compound	symmetry	method	result
SrHfMn2Ga10	Pmmm	DFT-LDA	volume of the unit cell 230.8 Å³; number of atoms in the cell 14
Pt2TiO6	P42/mnm	DFT (r2SCAN)	volume of the unit cell 193.5 Å³; number of formula units Z 2; volume per atom 10.75 Å³
W4Pt2C3	P63/mmc	DFT (r2SCAN)	volume of the unit cell (18 atoms) 218.7 Å³
Ag3AsS4	Pmn21	r2SCAN+D4	volume of the unit cell (16 atoms) 350.8 Å³
Ca4As2S	I-42d	r2SCAN+rVV10	volume of the unit cell (Z = 4) 677.6 Å³
trigonal Cs3Bi2Cl9	-	DFT (r2SCAN)	volume of the unit cell 486.4 Å³; number of atoms in the cell 14; volume per atom 34.74 Å³
Pd3Ir3GeSi2	P-6	MACE-MPA-0 (machine-learned potential)	volume of the unit cell 130.5 Å³; number of atoms in the cell 9
AuSbAs	P3m1	rMS-RPBEl	volume of the unit cell (Z = 1) 65.25 Å³; volume per atom 21.75 Å³
Cs2Sr2BiAsO6	P21	DFT (r2SCAN)	volume of the unit cell 559.2 Å³; number of atoms in the cell 24; volume per atom 23.30 Å³
Cu2Ge2MoTe5	P-1	r2SCAN+rVV10	volume of the unit cell 2020 Å³; number of formula units Z 8
SnP2O6F2	P-3	DFT (r2SCAN)	volume of the unit cell (11 atoms) 152.0 Å³; volume per atom 13.82 Å³
Rb2KNbO4	I-42m	DFT (PBEsol)	volume of the unit cell 367.3 Å³; number of formula units Z 2
Co3Ni2Rh6Be2Al3	P4/mmm	DFT (PBEsol)	volume of the unit cell 187.4 Å³; number of atoms in the cell 16
CaC2-type BaO2	-	PET-OMat-S+D3(BJ) (machine-learned potential)	volume of the unit cell (Z = 2) 101.1 Å³; volume per atom 16.85 Å³
SnB3	R-3m	DFT-LDA	volume of the unit cell (hexagonal axes) 275.8 Å³; number of formula units Z 6
CaV2W4S12	P-31m	r2SCAN+rVV10	volume of the unit cell (19 atoms) 353.4 Å³
RuCoNi2Al6	P3m1	SG4	volume of the unit cell 139.4 Å³; number of atoms in the cell 10
zinc-blende AlAs	F-43m	optB88-vdW	volume of the unit cell (8 atoms) 188.2 Å³
MnPd9Cu2	P4/mmm	DFT (r2SCAN)	volume of the unit cell 172.6 Å³; number of formula units Z 1
Tl2ScNb6Cl18	R-3	DFT (r2SCAN)	volume of the unit cell (hexagonal axes) 1894 Å³; number of atoms in the cell 81
In2TeMoO8	Cmmm	DFT (PBEsol)	volume of the unit cell (Z = 2) 301.0 Å³; volume per atom 12.54 Å³
PtNiAl2	Pmmm	MACE-MPA-0 (machine-learned potential)	volume of the unit cell (Z = 1) 53.06 Å³; volume per atom 13.27 Å³
zinc-blende HgS	-	SevenNet-0 (machine-learned potential)	volume of the unit cell 217.1 Å³; number of formula units Z 4; volume per atom 27.14 Å³
HfNbRh6	P4/mmm	r2SCAN+SOC	volume of the unit cell (Z = 1) 117.7 Å³